According to r2SCAN+rVV10, AlKTe2 (C2/c) has a magnetic moment of 0.00 μB per formula unit. According to r2SCAN+rVV10, Ga8In7MoSb16 (I-42m) has a magnetic moment of 3.00 μB per formula unit. At the r²SCAN level, Hf2O2Sn (I4/mmm) shows a magnetic moment of 0.00 μB per formula unit. At the r²SCAN level, CoIrRu4Si2 (P-4m2) (remark: another spin order may be lower) shows a magnetic moment of 4.71 μB per formula unit. According to HSE, MnPdNi2 (C2/m) (remark: doubtful: it relaxed to a cell whose proportions differ from the given one's by over 8%; another spin order may be lower) has a magnetic moment of 6.03 μB per formula unit. According to r2SCAN+rVV10, FrMoO3F (P4bm) has a magnetic moment of 0.00 μB per formula unit. At the vdW-DF-C09 level, CaO6SrVZr (F-43m) (remark: another spin order may be lower) shows a magnetic moment of 0.99 μB per formula unit. At the r2SCANh level, Ag5Cu3S4 (Pmm2) shows a magnetic moment of 0.00 μB per formula unit.